Computed values

Within PBE+D3(BJ), Re1 S3 Se1 Ti1 (space group P3m1) (-3% biaxial strain in the (0001) plane, other dimensions held) (remark: doubtful) is found to have a DOS within ~0.4 eV of EF of 0.618 states/eV per atom and a spin polarization ratio near the Fermi energy of 4.36 %. Within r2SCAN, the cerium yttrium scandium oxide CeYSc2O6 (space group Pmn21) (remark: the magnetic order is undecided) is found to have a magnetic moment per atom of 0.0 μB/atom.